ZrSiC2 [P3m1] by GGA-PBEsol -> unit-cell volume 52.68 Å³, number of atoms in the cell 4
Sc2Zr3Co2 [C2/m] by r²SCAN -> unit-cell volume (14 atoms) 273.9 Å³
HfIrSn [F-43m] by PET-OMat-S (machine-learned potential) -> unit-cell volume (12 atoms) 257.9 Å³
Zn3Si [Cmmm] by LDA -> unit-cell volume 112.1 Å³, number of formula units Z 2